{"formula": "triclinic NaLi₃Sn₂O₆", "sg": "P1", "xc": "GGA-PBEsol", "cell volume [Å³]": 150.8, "number of formula units Z": 1}
{"formula": "trigonal HfZrBCl₂", "sg": "P3m1", "xc": "r²SCAN+rVV10", "unit cell volume [Å³]": 94.60, "number of atoms in the cell": 5}
{"formula": "hexagonal Li₂Sr", "sg": "P6₃/mmc", "xc": "r²SCAN", "unit cell volume [Å³]": 394.9, "number of atoms in the cell": 12}
{"formula": "monoclinic AgCrZrS₄", "sg": "P2", "xc": "r²SCAN", "conventional cell volume (14 atoms) [Å³]": 288.7}
{"formula": "orthorhombic In₈C₄S₂TeSe", "sg": "Imm2", "xc": "PET-OMAD-S (machine-learned potential)", "cell volume V [Å³]": 569.2, "number of formula units Z": 2}
{"formula": "tetragonal Sr₂LaCoO₅", "sg": "P4/nmm", "xc": "r²SCAN+U", "volume of the unit cell [Å³]": 249.5, "number of formula units Z": 2}
{"formula": "cubic Au₃NbTe₄", "sg": "P-43m", "xc": "r²SCAN+rVV10", "unit cell volume (Z = 1) [Å³]": 239.3}
{"formula": "monoclinic ordered Mo₀.₅W₁.₅Ta", "sg": "P2/m", "xc": "HSE", "volume of the conventional unit cell (6 atoms) [Å³]": 97.97, "volume per atom [Å³]": 16.33}
{"formula": "tetragonal Ta₂WNi", "sg": "P4/mmm", "xc": "MS0", "unit cell volume [Å³]": 61.15, "number of formula units Z": 1}
{"formula": "orthorhombic Ti₆VGa", "sg": "Amm2", "xc": "r²SCAN", "conventional cell volume (Z = 2) [Å³]": 268.8}
{"formula": "monoclinic Na₂CdIrCl₈", "sg": "P2/m", "xc": "r²SCAN+rVV10", "cell volume (12 atoms) [Å³]": 286.7}
{"formula": "tetragonal Er₂CuO₄", "sg": "I4/mmm", "xc": "SevenNet-l3i5 (machine-learned potential)", "cell volume V (Z = 2) [Å³]": 171.6, "volume per atom [Å³]": 12.26}